- LaNiC [P4_2/mmc]: r²SCAN average interband ε₂ between 800 and 2500 nm 20
- Zr4SiC2(10-11) surface [P6_3/mmc]: r²SCAN work function Φ 3.23 eV
- IrBiAs [P2_1/c]: r²SCAN B_0 131 GPa
- C26H38N4O8P2 [P-1]: r2SCAN+rVV10 shifted to the HSE06 gap refractive index extrapolated to infinite wavelength 1.77, electronic part of the relative permittivity (ε_el) 3.13, real part of the complex refractive index at 589 nm 1.83, double refraction at long wavelengths 0.327, optical birefringence at 589 nm 0.392, V-number 17
- C14H19NO3S [P-1]: r2SCAN+rVV10 Bader volume averaged over C sites 9.0 Å^3, Bader volume averaged over H sites 6.2 Å^3, Bader volume averaged over O sites 16.9 Å^3, Bader volume averaged over N sites 11.2 Å^3, Bader volume averaged over S sites 5.5 Å^3
- LaNiCN [P4/nmm]: r²SCAN per-atom electron population of the occupied La(5d) states 1.8, barycentre of the filled part of the La 5d band referenced to the Fermi energy -3.55 eV, per-atom electron population of the occupied La(4f) states 0.3, barycentre of the filled part of the La 4f band referenced to the Fermi energy -2.60 eV, per-atom electron population of the occupied Ni(3d) states 8.7, barycentre of the filled part of the Ni 3d band referenced to the Fermi energy -2.45 eV
- Ta4MoMn [P4/mmm]: r²SCAN resistivity–mean free path product along the worst axis 18.8 ×10⁻¹⁶ Ω m²
- La3TiP5 [P6_3/mcm]: PBEsol+DMFT at 600 K with a fixed double counting relative DMFT spectral weight of the magnetic ions at the poorer gap edge (taken as 0 for no gap or a gap set by a wide band) 0.00 %
- In2Sc3P5 [C2/m]: PET-OMAD-S (machine-learned potential) B_0 91 GPa
- CuAuTeSe3 [P2_1/m]: r²SCAN shear modulus of elasticity 21.5 GPa, Young's modulus of elasticity 53.5 GPa, Poisson coefficient 0.24, ρ_calc 7.06 g/cm³, bulk modulus 28.8 GPa, A_U 2.3
- La3ONS2 [C2/m], carbon substitutional on oxygen, in the growth that favours it most: r2SCAN with HSE06 band edges (remark: further charges may be stable) E_form at the VBM (q = -2) 7.29 eV
- Sn(PF6)F [P1], interstitial F, in the growth that favours it most: r2SCAN+rVV10 with HSE06 band edges E_form at the VBM (q = +1) -0.93 eV, E_form at the VBM (q = 0) 2.09 eV, E_form at the VBM (q = -1) 4.61 eV
- Yb3Ni7B2 [P6_3/mmc]: r²SCAN mean Bader charge on ytterbium atoms 1.30 e, mean Bader charge on nickel atoms -0.47 e, mean Bader charge on boron atoms -0.32 e
- AgSn5 [Cmmm]: r²SCAN D(E_F) with spin-orbit interaction 0.50 per eV per atom
- Pt4Zn [I4/m]: r²SCAN per-atom electron population of the occupied Pt(5d) states 9.1, barycentre of the filled part of the Pt 5d band referenced to the Fermi energy -3.41 eV, per-atom electron population of the occupied Zn(3d) states 10, barycentre of the filled part of the Zn 3d band referenced to the Fermi energy -7.36 eV
- LaIn3 [Pm-3m]: PBEsol frequency of the lowest Γ-point optical mode (negative values denote imaginary frequencies) 73.72 cm⁻¹
- Ta2MoRe [Fm-3m]: r²SCAN atomic volume 16.4 Å3/atom
- dizirconium silicide(101) surface [I4/mcm], Zr termination above Si: r²SCAN work function Φ 3.25 eV
- cadmium silicon phosphide [I-42d], oxygen substitutional on phosphorus, in the growth that favours it most: r2SCAN with HSE06 band edges (remark: further charges may be stable) E_form at the VBM (q = +1) 0.98 eV, E_form at the VBM (q = 0) 2.67 eV, E_form at the VBM (q = -1) 4.25 eV
- monoclinic AlNbO4 [C2/m], O vacancy, site 4i at 0.37 0 0.81: DD-RSH-CAM transition level ε(2+/+) measured from the VBM 4.03 eV, transition level ε(2+/+) measured down from the CBM 2.20 eV, transition level ε(+/0) measured from the VBM 6.10 eV, donor ionization energy (+/0) 0.13 eV
- Ba2LaRuO6 [C2/m]: r2SCAN, with HSE06's ε∞ static dielectric constant ε_0 28.4
- EuGeRuO6 [P312]: r2SCAN shifted to the HSE06 gap calculated absorption threshold measured from the band-gap energy 0.00 eV, direct absorption edge (α = 10 μm⁻¹) 2.55 eV, direct absorption coefficient at 589 nm 0.00 per μm, ideal solar cell efficiency for a 0.5 μm thick absorber with direct absorption only 11.7 %
- Ca2CoO3 [Immm]: r2SCAN+rVV10 formation energy -2.54 eV per atom
- PdSe2F [C222_1]: PBEsol formation energy -0.58 eV per atom